Simulation summary

1. cubic YIr3B [#221]: r2SCAN magnetic moment 0.0 μB per atom
2. Pb3SnSiS7 [P63]: r2SCAN magnetic moment 0.0 μB per atom
3. orthorhombic LiIO3 (lithium iodate) [#33]: r2SCAN magnetic moment 0.0 μB per atom
4. orthorhombic KSmF4 [#62]: r²SCAN0 (remark: 4f moments left out) magnetic moment 0.0 μB per atom
5. tetragonal AgAuF4 (silver tetrafluoroaurate) [#140]: r²SCAN+rVV10 magnetic moment 0.0 μB per atom
6. monoclinic NaCO2 [#14]: PBE magnetic moment 0.0 μB per atom
7. YbBeO2 [I-42d]: r2SCAN magnetic moment 0.0 μB per atom
8. rhombohedral ZrHCl [#166]: PBE magnetic moment 0.0 μB per atom
9. SrMnI4 [I41/a]: r²SCAN+U+rVV10 magnetic moment 0.0 μB per atom
10. orthorhombic Fe3Se4Br [#31]: r²SCAN+rVV10 magnetic moment 1.1 μB per atom
11. cubic La3SbN [#221]: r²SCAN+rVV10 magnetic moment 0.0 μB per atom
12. Cs3MoF6 [P-31m]: PBE magnetic moment 0.3 μB per atom
13. polydymite (trinickel tetrasulfide): PBE magnetic moment 0.0 μB per atom
14. orthorhombic BiBrF2 [#59]: r²SCAN+rVV10 magnetic moment 0.0 μB per atom
15. Cd3MnSe4 [I-42m]: r2SCAN magnetic moment 0.0 μB per atom
16. tetragonal CeIr2B2C [#139]: r2SCAN magnetic moment 0.0 μB per atom